Simulation summary

Cu4SiP8 in I41/a, P vacancy, site 16f at 0.15 0.48 0.1; r²SCAN with HSE06 band edges (remark: further charges may be stable); number of unpaired electrons (q = 0) 1; number of unpaired electrons (q = -1) 0.00; number of unpaired electrons (q = -2) 1; number of unpaired electrons (q = -3) 0.00
BaGa2Ge2O8 in P21/c, Al on Ge's site, site 4e at 0.06 0.08 0.74; r²SCAN with HSE06 band edges (remark: further charges may be stable); number of unpaired electrons (q = 0) 1; number of unpaired electrons (q = -1) 0.00
orthorhombic-I HfO2, V_{O}, Wyckoff position 8c at (0.0, 0.02, 0.74); r²SCAN with HSE06 band edges (remark: further charges may be stable); number of unpaired electrons (q = +2) 0.00; number of unpaired electrons (q = +1) 1; number of unpaired electrons (q = 0) 0.00; number of unpaired electrons (q = -1) 1; number of unpaired electrons (q = -2) 0.00
3R-AgScO2, Sr_{Ag}; r²SCAN with HSE06 band edges (remark: further charges may be stable); number of unpaired electrons (q = +1) 0.00; number of unpaired electrons (q = 0) 1